Simulation summary

At the r2SCAN with HSE06 band edges level, Sn incorporated on the Y sublattice (Sn_Y) in cubic Y₂O₃ (8a position (0, 0, 0), optimal growth conditions for forming this defect) shows a formation energy with Fermi level at valence band top (charge +1) of -2.57 eV, a formation energy with Fermi level at valence band top (charge 0) of 1.84 eV, a formation energy with Fermi level at valence band top (charge -1) of 5.45 eV, a formation energy with Fermi level at valence band top (charge -2) of 10.80 eV and a formation energy with Fermi level at valence band top (charge -3) of 16.26 eV.
At the r2SCAN+rVV10 with HSE06 band edges level, Se incorporated on the As sublattice (Se_As) in As4 Si2 Sr3 in #15 (Wyckoff position 8f (0.24, 0.43, 0.25), at the chemical potential limit most favorable to the defect) shows a formation energy with Fermi level at valence band top (charge +1) of -0.12 eV, a formation energy with Fermi level at valence band top (charge 0) of 1.35 eV and a formation energy with Fermi level at valence band top (charge -1) of 3.14 eV.
At the r2SCAN with HSE06 band edges level, a Zr antisite on the Ti site (Zr_Ti) in ordered PbZr₀.₈Ti₀.₂O₃ in #8 (at the defect's most favorable μ limit) (remark: further charges may be stable) shows a formation energy with Fermi level at valence band top (charge 0) of 0.01 eV.
According to r2SCAN+rVV10 with HSE06 band edges, a Sb antisite on the Ga site (Sb_Ga) in ordered GaSb₀.₇₅As₀.₂₅ in #215 (at the defect's most favorable μ limit) (remark: further charges may be stable) has a formation energy with Fermi level at valence band top (charge +2) of 1.04 eV and a formation energy with Fermi level at valence band top (charge +1) of 1.21 eV.
According to r2SCAN with HSE06 band edges, the Mg vacancy (V_Mg) in magnesium phosphide (Mg₃P₂) in #206 (at the defect's most favorable μ limit) (remark: further charges may be stable) has a formation energy with Fermi level at valence band top (charge +4) of 1.07 eV, a formation energy with Fermi level at valence band top (charge +3) of 1.56 eV, a formation energy with Fermi level at valence band top (charge +2) of 2.15 eV, a formation energy with Fermi level at valence band top (charge +1) of 2.78 eV, a formation energy with Fermi level at valence band top (charge 0) of 3.42 eV and a formation energy with Fermi level at valence band top (charge -1) of 3.65 eV.
At the r2SCAN with HSE06 band edges level, N incorporated on the O sublattice (N_O) in Al2 Ge2 O7 in #15 (Wyckoff position 8f (0.1, 0.08, 0.1), at the chemical potential limit most favorable to the defect) shows a formation energy with Fermi level at valence band top (charge +3) of -0.37 eV, a formation energy with Fermi level at valence band top (charge +2) of 0.52 eV, a formation energy with Fermi level at valence band top (charge +1) of 1.69 eV, a formation energy with Fermi level at valence band top (charge 0) of 3.20 eV and a formation energy with Fermi level at valence band top (charge -1) of 6.01 eV.
At the r2SCAN+rVV10 with HSE06 band edges level, a Te self-interstitial (Teᵢ) in ordered Mg₀.₇₅Cd₀.₂₅Te in #215 (at the defect's most favorable μ limit) shows a formation energy with Fermi level at valence band top (charge +3) of 0.87 eV, a formation energy with Fermi level at valence band top (charge +2) of 0.64 eV, a formation energy with Fermi level at valence band top (charge +1) of 1.34 eV, a formation energy with Fermi level at valence band top (charge 0) of 1.77 eV and a formation energy with Fermi level at valence band top (charge -2) of 6.84 eV.
According to r2SCAN with HSE06 band edges, an Al self-interstitial (Alᵢ) in CuAu-ordered CuAlS₂ (at the defect's most favorable μ limit) has a formation energy with Fermi level at valence band top (charge +1) of 3.27 eV, a formation energy with Fermi level at valence band top (charge 0) of 5.45 eV, a formation energy with Fermi level at valence band top (charge -1) of 8.00 eV and a formation energy with Fermi level at valence band top (charge -2) of 10.99 eV.
At the r2SCAN with HSE06 band edges level, Si on Ga's site in GaAlO3 in R32 (in the growth that favours it most) shows a formation energy with Fermi level at valence band top (charge +1) of -2.71 eV and a formation energy with Fermi level at valence band top (charge 0) of 3.28 eV.
At the r2SCAN+rVV10 with HSE06 band edges level, O vacancy in Pd(IO3)2 in Pbca (site 8c at 0.18 -0.01 0.45, in equilibrium with the phases into which the crystal would decompose) shows a formation energy with Fermi level at valence band top (charge 0) of 0.92 eV and a formation energy with Fermi level at valence band top (charge -1) of 2.96 eV.
According to r2SCAN with HSE06 band edges, a H interstitial defect (Hᵢ) in tungsten oxide (WO₃) in #113 (at the defect's most favorable μ limit) (remark: The perfect crystal gains by a distortion that a defect or a carrier set off in another calculation, so it is probably unstable at 0 K, and these numbers are for the undistorted form) has a formation energy with Fermi level at valence band top (charge +1) of -2.28 eV and a formation energy with Fermi level at valence band top (charge 0) of 0.19 eV.
At the r2SCAN+rVV10 with HSE06 band edges level, Sn on Bi's site in BiSnBS4 in P21 (in the growth that favours it most) (remark: further charges may be stable) shows a formation energy with Fermi level at valence band top (charge +1) of 0.81 eV, a formation energy with Fermi level at valence band top (charge 0) of 0.72 eV and a formation energy with Fermi level at valence band top (charge -1) of 1.12 eV.
According to r2SCAN with HSE06 band edges, Si incorporated on the Al sublattice (Si_Al) in aluminum titanium oxide (Al₄TiO₈) in #12 (4i, frac. coords. 0.46 0 0.29, growth conditions minimizing the defect's E_form) (remark: further charges may be stable; Its formation energy is below zero at every Fermi level, so either the crystal takes up this defect in bulk, or a competing phase that would limit it isn't listed) has a formation energy with Fermi level at valence band top (charge +1) of -3.36 eV.
At the r2SCAN with HSE06 band edges level, the Sr vacancy (V_Sr) in N1 O3 P1 Sr2 in #62 (growth environment most conducive to this defect, lattice site 4c (0.16, 0.25, 0.58)) shows a formation energy with Fermi level at valence band top (charge +2) of 2.80 eV, a formation energy with Fermi level at valence band top (charge +1) of 3.55 eV, a formation energy with Fermi level at valence band top (charge -1) of 5.38 eV and a formation energy with Fermi level at valence band top (charge -2) of 6.96 eV.
According to r2SCAN with HSE06 band edges, the H vacancy (V_H) in H1 Nd1 O5 S1 in #14 (at the defect's most favorable μ limit) has a formation energy with Fermi level at valence band top (charge +1) of 0.34 eV, a formation energy with Fermi level at valence band top (charge 0) of 1.59 eV and a formation energy with Fermi level at valence band top (charge -1) of 3.94 eV.
At the r2SCAN with HSE06 band edges level, C on O's site in V2Te2O9 in P21/c (site 4e at 0.19 0.64 0.95, in the growth that favours it most) (remark: further charges may be stable) shows a formation energy with Fermi level at valence band top (charge +1) of 3.80 eV, a formation energy with Fermi level at valence band top (charge 0) of 6.87 eV and a formation energy with Fermi level at valence band top (charge -1) of 9.43 eV.
According to r2SCAN with HSE06 band edges, In vacancy in In3PO4 in P63 (in the growth that favours it most) has a formation energy with Fermi level at valence band top (charge 0) of 0.68 eV and a formation energy with Fermi level at valence band top (charge -1) of 0.70 eV.
At the r2SCAN+rVV10 with HSE06 band edges level, Si incorporated on the As sublattice (Si_As) in barium arsenide (Ba₃As₁₄) in #14 (Wyckoff position 4e (0.34, 0.72, 0.72), at the chemical potential limit most favorable to the defect) (remark: further charges may be stable) shows a formation energy with Fermi level at valence band top (charge +1) of 0.72 eV and a formation energy with Fermi level at valence band top (charge -1) of 1.70 eV.